| crystal | space group | theory | remark | magnetic moment [μB per formula unit] |
|---|---|---|---|---|
| C4Ti3V3 | No. 156 | GGA-PBE | another spin order may be lower | 1.88 |